First-principles data

Within r2SCAN, Sc3GaN4 in No. 215 is found to have a cell volume of 109.4 Å³, a number of formula units Z of 1 and a volume per atom of 13.67 Å³.
Within r2SCAN, ScCo2B2 in I4/mmm is found to have a unit cell volume of 100.9 Å³, a number of atoms in the cell of 10 and a volume per atom of 10.09 Å³.
Within r²SCAN+rVV10, ThCu2Tl2Se4 in No. 12 is found to have a unit cell volume (Z = 2) of 455.9 Å³ and a volume per atom of 25.33 Å³.
Pt5SnSb in P4/mmm was studied in HSE06, where its volume of the unit cell equals 121.9 Å³ and its number of atoms in the cell equals 7.
Within r2SCAN, Ir2ZnGe in No. 225 is found to have a cell volume (Z = 4) of 221.4 Å³.
Sn3HgCs2S8 in No. 19 was studied in LDA, where its unit-cell volume equals 1554 Å³, its number of formula units Z equals 4 and its volume per atom equals 27.75 Å³.
Within SevenNet-l3i5 (machine-learned potential), BiLuO4 in No. 13 (remark: doubtful) is found to have a unit cell volume (Z = 2) of 154.7 Å³ and a volume per atom of 12.89 Å³.
WGdO3N in No. 1 was studied in r²SCAN+rVV10, where its conventional cell volume equals 152.6 Å³ and its number of atoms in the cell equals 12.
Rh2AlFeCu2O7 in No. 160 was studied in r²SCAN+U+rVV10, where its volume of the unit cell (hexagonal axes, Z = 3) equals 430.2 Å³.
Within r²SCAN+rVV10, HoRbBr4 in No. 15 is found to have a volume of the unit cell of 1054 Å³ and a number of atoms in the cell of 24.
Within MACE-MPA-0 (machine-learned potential), AlScN2 in No. 141 is found to have a unit cell volume of 160.7 Å³ and a number of formula units Z of 4.
Within r2SCAN, RhPtMnO6 in No. 163 is found to have a unit cell volume (Z = 2) of 178.9 Å³ and a volume per atom of 9.940 Å³.
Co2Sc7Se2 in No. 44 was studied in MACE-MPA-0 (machine-learned potential), where its volume of the unit cell equals 432.7 Å³ and its number of atoms in the cell equals 22.
Zn2Be2STe3 in No. 8 was studied in PET-OMAD-S (machine-learned potential), where its unit cell volume equals 362.2 Å³, its number of formula units Z equals 2 and its volume per atom equals 22.63 Å³.
LiI in No. 225 was studied in r2SCAN, where its cell volume equals 218.0 Å³, its number of atoms in the cell equals 8 and its volume per atom equals 27.25 Å³.
Within PBEsol, MnCoGe in P63/mmc is found to have a volume of the unit cell (Z = 2) of 70.77 Å³ and a volume per atom of 11.79 Å³.
Al2InBN4 in No. 10 was studied in r2SCAN, where its unit cell volume (8 atoms) equals 73.83 Å³.
Within PET-MAD-S 1.6 (machine-learned potential), zinc-blende GaSb in F-43m is found to have a volume of the conventional unit cell (Z = 4) of 231.2 Å³.
HfKTe2 in No. 160 was studied in HISS, where its cell volume (hexagonal axes) equals 370.7 Å³ and its number of formula units Z equals 3.
Within rev-vdW-DF2, GeH3Cl in No. 36 is found to have a cell volume V of 323.0 Å³, a number of formula units Z of 4 and a volume per atom of 16.15 Å³.
Sn5InHg5Cu12BSe18S6 in No. 1 was studied in r²SCANh, where its cell volume equals 1106 Å³ and its number of atoms in the cell equals 48.
Pt6SiGe3 in C2/m was studied in PBE, where its volume of the conventional unit cell equals 324.9 Å³ and its number of formula units Z equals 2.
AlNaCs2F6 in No. 225 was studied in CHGNet 0.3.0 (machine-learned potential), where its conventional cell volume equals 664.5 Å³ and its number of formula units Z equals 4.
Within PBEsol, rock salt ThS is found to have a unit-cell volume of 181.0 Å³ and a number of formula units Z of 4.